Computed values

With r2SCAN meta-GGA, we obtain for La5Cu4As4O4Cl2 (No. 139) an ωp of 2.07 eV, a Fermi velocity vF (rms) of 4.70 ×10⁵ m/s, an electrical resistivity times electron MFP of 57.5 ×10⁻¹⁶ Ω m², a plasma frequency along the direction where it is lowest of 0.02 eV, a largest intraband plasma frequency of 2.54 eV and a ρλ along the most favorable axis of 38.3 ×10⁻¹⁶ Ω m².
Calculations on Pr3NiGa10 (No. 47) with r2SCAN meta-GGA yield an ωp of 3.53 eV, a Fermi velocity vF (rms) of 6.21 ×10⁵ m/s, an electrical resistivity times electron MFP of 25.9 ×10⁻¹⁶ Ω m², a plasma frequency along the direction where it is lowest of 2.08 eV, a largest intraband plasma frequency of 4.08 eV and a ρλ along the most favorable axis of 19.4 ×10⁻¹⁶ Ω m².
With r2SCAN meta-GGA, we obtain for Ti6FeSi2 (No. 189) an ωp of 2.50 eV, a Fermi velocity vF (rms) of 2.18 ×10⁵ m/s, an electrical resistivity times electron MFP of 19.2 ×10⁻¹⁶ Ω m², a plasma frequency along the direction where it is lowest of 1.95 eV, a largest intraband plasma frequency of 3.33 eV and a ρλ along the most favorable axis of 13.0 ×10⁻¹⁶ Ω m².
Calculations on Nb4MoMn (No. 123) with r2SCAN meta-GGA yield an ωp of 6.25 eV, a Fermi velocity vF (rms) of 6.47 ×10⁵ m/s, an electrical resistivity times electron MFP of 8.61 ×10⁻¹⁶ Ω m², a plasma frequency along the direction where it is lowest of 4.60 eV, a largest intraband plasma frequency of 6.93 eV and a ρλ along the most favorable axis of 6.99 ×10⁻¹⁶ Ω m².
With r2SCAN meta-GGA, we obtain for ZrIn2Sb (No. 99) an ωp of 4.46 eV, a Fermi velocity vF (rms) of 6.70 ×10⁵ m/s, an electrical resistivity times electron MFP of 18.0 ×10⁻¹⁶ Ω m², a plasma frequency along the direction where it is lowest of 4.28 eV, a largest intraband plasma frequency of 4.79 eV and a ρλ along the most favorable axis of 17.3 ×10⁻¹⁶ Ω m².
Calculations on YbAg2 (No. 139) with r2SCAN meta-GGA yield an ωp of 3.79 eV, a Fermi velocity vF (rms) of 3.46 ×10⁵ m/s, an electrical resistivity times electron MFP of 15.1 ×10⁻¹⁶ Ω m², a plasma frequency along the direction where it is lowest of 3.78 eV, a largest intraband plasma frequency of 3.81 eV and a ρλ along the most favorable axis of 13.3 ×10⁻¹⁶ Ω m².
With r2SCAN meta-GGA, we obtain for SrPd5Si2 (Immm) an ωp of 4.15 eV, a Fermi velocity vF (rms) of 5.51 ×10⁵ m/s, an electrical resistivity times electron MFP of 16.8 ×10⁻¹⁶ Ω m², a plasma frequency along the direction where it is lowest of 3.16 eV, a largest intraband plasma frequency of 5.53 eV and a ρλ along the most favorable axis of 10.2 ×10⁻¹⁶ Ω m².
Calculations on La5Co2 (No. 15) with r2SCAN meta-GGA yield an ωp of 1.94 eV, a Fermi velocity vF (rms) of 2.33 ×10⁵ m/s, an electrical resistivity times electron MFP of 32.2 ×10⁻¹⁶ Ω m², a plasma frequency along the direction where it is lowest of 1.62 eV, a largest intraband plasma frequency of 2.32 eV and a ρλ along the most favorable axis of 23.1 ×10⁻¹⁶ Ω m².
With r2SCAN meta-GGA, we obtain for Mg5In8Sn (No. 82) an ωp of 3.78 eV, a Fermi velocity vF (rms) of 6.17 ×10⁵ m/s, an electrical resistivity times electron MFP of 23.4 ×10⁻¹⁶ Ω m², a plasma frequency along the direction where it is lowest of 3.71 eV, a largest intraband plasma frequency of 3.81 eV and a ρλ along the most favorable axis of 22.9 ×10⁻¹⁶ Ω m².
With r2SCAN meta-GGA, we obtain for Ni2S3 (R-3c) an ωp of 2.07 eV, a Fermi velocity vF (rms) of 2.80 ×10⁵ m/s, an electrical resistivity times electron MFP of 35.7 ×10⁻¹⁶ Ω m², a plasma frequency along the direction where it is lowest of 1.95 eV, a largest intraband plasma frequency of 2.29 eV and a ρλ along the most favorable axis of 32.1 ×10⁻¹⁶ Ω m².
Calculations on ordered IrIn0.2Ga0.8 (No. 123) with r2SCAN meta-GGA yield an ωp of 4.92 eV, a Fermi velocity vF (rms) of 6.89 ×10⁵ m/s, an electrical resistivity times electron MFP of 16.7 ×10⁻¹⁶ Ω m², a plasma frequency along the direction where it is lowest of 4.77 eV, a largest intraband plasma frequency of 4.99 eV and a ρλ along the most favorable axis of 16.1 ×10⁻¹⁶ Ω m².
With r2SCAN meta-GGA, we obtain for EuRuB4 (No. 55) an ωp of 2.01 eV, a Fermi velocity vF (rms) of 2.02 ×10⁵ m/s, an electrical resistivity times electron MFP of 29.3 ×10⁻¹⁶ Ω m², a plasma frequency along the direction where it is lowest of 1.54 eV, a largest intraband plasma frequency of 2.63 eV and a ρλ along the most favorable axis of 16.5 ×10⁻¹⁶ Ω m².